DFT results

r2SCAN+rVV10 gives KAlTe2 (#140) a cell volume V (16 atoms) of 507.2 Å³ and a volume per atom of 31.70 Å³.
DFT (r2SCAN) gives CoCu7 (#225) a volume of the unit cell (Z = 4) of 368.0 Å³.
DFT (LDA) predicts that Na3LaAs2 (#164) has a cell volume V of 135.7 Å³ and a number of atoms in the cell of 6.
DFT (r2SCAN) predicts that Sr3Ni2Al7 (R-3m) has a conventional cell volume (hexagonal axes) of 731.9 Å³ and a number of atoms in the cell of 36.
DFT (r2SCAN) gives MoW2N3 (#139) a conventional cell volume (Z = 2) of 123.3 Å³.
DFT-PBEsol predicts that Fe7Co (#139) has a unit cell volume of 175.0 Å³ and a number of atoms in the cell of 16.
TM predicts that TaSi (#187) has a volume of the unit cell of 31.30 Å³ and a number of atoms in the cell of 2.
DFT-PBEsol gives TiGe2SiO8 (#59) a cell volume of 224.1 Å³ and a number of formula units Z of 2.
r2SCAN+rVV10 gives CaMg3Cd2Bi4 (#12) a cell volume V (20 atoms) of 578.0 Å³.
SevenNet-l3i5 (machine-learned potential) gives Mn3Ni3GeP2 (#174) a unit cell volume of 106.8 Å³ and a number of formula units Z of 1.
PET-OMAD-S+D3(BJ) (machine-learned potential) predicts that Bi3SbS6 (#8) has a cell volume V of 451.3 Å³ and a number of formula units Z of 2.
DFT (LDA) predicts that B2 AlRu (Pm-3m) has a volume of the unit cell (2 atoms) of 25.84 Å³ and a volume per atom of 12.92 Å³.
DFT (r2SCAN) predicts that Ti5Mo3 (#123) has a unit cell volume of 130.2 Å³ and a number of atoms in the cell of 8.
DFT (r2SCAN) predicts that TaNbMoSi6 (#3) has a cell volume V of 126.8 Å³ and a number of formula units Z of 1.
DFT (r2SCAN) predicts that Mn3S4 (#65) has a volume of the unit cell (14 atoms) of 253.0 Å³ and a volume per atom of 18.07 Å³.
HSE12s gives MoIr (Cmmm) (remark: doubtful: it relaxed to a cell whose proportions differ from the given one's by over 8%) a cell volume V (8 atoms) of 116.7 Å³.
hybrid DFT (HSE06) predicts that Ga2AlB2N5 (#160) has a conventional cell volume (hexagonal axes) of 267.8 Å³ and a number of formula units Z of 3.
SOGGA predicts that ZrNi2Cd5 (I4/mmm) has a cell volume of 275.5 Å³ and a number of formula units Z of 2.
DFT (r2SCAN) predicts that zircon-type samarium vanadate has a unit-cell volume (Z = 4) of 336.7 Å³.
DFT (r2SCAN) predicts that OsTc7N4 (#160) has a unit cell volume (hexagonal axes, Z = 3) of 399.6 Å³.
HSE06+D3(BJ) predicts that In3GaSe3S (#160) has a volume of the unit cell (hexagonal axes) of 630.0 Å³ and a number of formula units Z of 3.
DFT (r2SCAN) predicts that Lu5Si4 (#14) has a unit cell volume of 767.2 Å³ and a number of atoms in the cell of 36.
DFT (r2SCAN) predicts that Hg2CdS3 (Cc) has a volume of the unit cell of 619.4 Å³ and a number of atoms in the cell of 24.
DFT (r2SCAN) predicts that CaCu4O3 (#51) has a cell volume V (Z = 2) of 187.7 Å³.